Calculated properties

Formula	Space group	Functional	Result
CaMnCoAs2	Cm	DFT (r2SCAN)	Ca 3d contribution to N(E_F) in states per eV per Ca atom 0.13; Mn 3d contribution to N(E_F) in states per eV per Mn atom 0.26; Co 3d contribution to N(E_F) in states per eV per Co atom 0.50; As 4s contribution to N(E_F) in states per eV per As atom 0.007; As 4p contribution to N(E_F) in states per eV per As atom 0.29
La2AgCuSi2	P-6m2	PET-OMat-S (machine-learned potential)	bulk modulus B_0 75 GPa